DFT results

At the r2SCAN shifted to the HSE06 gap level, PdP2 (space group C2/c) shows a refractive index at long wavelengths of 4.03, an electronic permittivity of 16.2, a refractive index at 589 nm of 4.24, a birefringence at long wavelengths of 0.227, a birefringence at 589 nm of 1.406 and an onset of direct absorption at 1 per μm of 1.39 eV.